[r2SCAN+rVV10] Nd2 Te5 [Cmcm]: barrier to sliding = 3.80 meV/Å², barrier to sliding, at the harder gap if there are two = 3.80 meV/Å²
[DFT-r2SCAN] (010) Nb3 O26 Sb1 Ti8 surface [P1] (remark: with the H2O split): adsorption energy of H2O on a metal or metalloid ion = -1.82 eV, adsorption energy of H2O on a metal or metalloid ion less that of NH3 = 0.14 eV
[r2SCAN+U] Mg1 Mn2 O6 W1 [P2_1/c]: mean spins with what they induce (Mn) = 5 μB
[DFT-HSE06] Cs1 Np1 Pd1 Se3 [Cmcm]: computed band gap = 0.00 eV
[DFT-HSE06] LaZn2As2, (10-11) film, about 10 Å thick (on the ordered crystal's own axes): density of states within about 0.2 eV of the Fermi level = 0.311 states/eV per atom
[DFT-r2SCAN] Ge1 La2 S5 [P2_1/c]: rms displacement at 298 K (La, a) = 0.093 Å, rms displacement at 298 K (La, b) = 0.091 Å, rms displacement at 298 K (La, c) = 0.096 Å, rms displacement at 298 K (Ge, a) = 0.091 Å, rms displacement at 298 K (Ge, b) = 0.086 Å, rms displacement at 298 K (Ge, c) = 0.092 Å
[DFT-r2SCAN] Al4 La2 Pt3 Sc1 [P-4m2]: width of hyperbolic range = 0.00 eV, mean interband ε2 from 800 to 2500 nm = 37
[DFT-r2SCAN] cubic lead hafnate: electron density of states mass = 0.63 m_e, effective density of conduction states at 300 K = 1.3e+19 per cm³, distance to the next conduction band = 1.84 eV, hole mass = 1.4 m_e, hole density of states mass = 4.5 m_e, effective density of valence states at 300 K = 2.4e+20 per cm³
[DFT-r2SCAN] P2 Rh8 Y1 [C2/m]: mean Bader charge (Y) = 1.85 e, mean Bader charge (Rh) = -0.22 e, mean Bader charge (P) = -0.04 e
[SevenNet-0 (machine-learned potential)] Au2 Mg1 Zn6 [C2/m]: shear modulus (Hill average) = 9.96 GPa, Young's modulus (Hill average) = 28.54 GPa, Poisson's ratio (Hill average) = 0.433, longitudinal speed of sound in a polycrystal = 3.073 km/s, transverse speed of sound in a polycrystal = 1.055 km/s, elastic Debye temperature = 139.7 K
[DFT-r2SCAN] La3YIn12 [P4/mmm]: absorption of a small sphere in water (400 to 700 nm) = 16 μm²/μm³, absorption of a small sphere in water (700 to 1350 nm) = 3.4 μm²/μm³
[DFT-HSE06] Fe3 Se1 [Cmcm] (remark: doubtful: the run may have ended in a false, metastable or unconverged electronic or spin state): lowest optical phonon at the zone centre (negative if imaginary) = -388.0 cm⁻¹